According to r²SCAN, against HSE06's band edges, Ta-site Sc in Ba$_2$O$_7$Ta$_2$ (Cmcm) has a donor ionization energy of 2.76 eV, an acceptor ionization energy ΔE$_A$ from the valence band edge of 2.21 eV and a distance of the deepest charge transition level from the closer band edge of 2.19 eV.
At the r²SCAN+rVV10 level, BOS (P1) shows a C44 of 16.6 GPa, a C55 of 12.4 GPa, a C66 of 10.6 GPa, a C14 of 5.9 GPa, a C15 of -2.3 GPa and a C16 of -3.3 GPa.